With r2SCAN+rVV10, we obtain for Ti₀.₅₅Ge₀.₃₇Al₀.₀₈O₁.₉₆ glass (remark: a learned potential made the glass) a mass density of 3.935 g/cm³, a Young's modulus (Y) of 95.984 GPa, an average coordination number of the cations of 4.941, an average bond length of 1.866 Å and an E_form of -2.679 eV/atom.
With DFT (r2SCAN), we obtain for Co1 Ru1 Si2 [P2₁, monoclinic] a ρ of 7.47 g/cm³, an energy above the convex hull of competing phases of 15 meV per atom and a cohesive energy (E_coh) of 5.64 eV/atom.
With DFT (r2SCAN), we obtain for Ge1 K2 O1 S2 [Cmc2₁, orthorhombic] a ρ of 2.48 g/cm³, an energy above the convex hull of competing phases of 48 meV per atom and a cohesive energy (E_coh) of 3.75 eV/atom.
Calculations on V3BO [Cmcm] with DFT (r2SCAN) yield a ρ of 5.97 g/cm³, an energy above the convex hull of competing phases of 57 meV per atom, a cohesive energy (E_coh) of 5.86 eV/atom and a DOS at EF of 0.36 per eV per atom.